Computed values

alpha-aluminum | r²SCAN+rVV10 | volume of the unit cell: 63.30 Å³ | number of atoms in the cell: 4
chromium monosulfide (CrS) [I4/m] | r²SCAN+rVV10 | volume of the unit cell (Z = 8): 272.6 Å³
Na2HOBr [P21/m] | r²SCAN+D3(BJ) | volume of the unit cell: 160.9 Å³ | number of atoms in the cell: 10
Ca2(O2)3 [R-3c] | r²SCAN | volume of the unit cell (hexagonal axes): 594.2 Å³ | number of formula units Z: 6